DFT results

A (110) slab of chalcopyrite zinc tin phosphide (space group I-42d) was studied in r2SCAN+rVV10, where its surface energy per unit area equals 0.96 J/m^2.

Within r2SCAN+rVV10, a (10-1) slab of Ba2GeSe4 (space group P21/m) (terminated by Ba over Se) is found to have a surface energy per unit area of 0.35 J/m^2.

A (101) slab of BaIrGe3 (space group I4mm) was studied in r2SCAN meta-GGA, where its surface energy per unit area equals 0.94 J/m^2.

The (210) surface of MnCo (space group Pm-3m) was studied in r2SCAN meta-GGA, where its surface energy per unit area equals 2.39 J/m^2.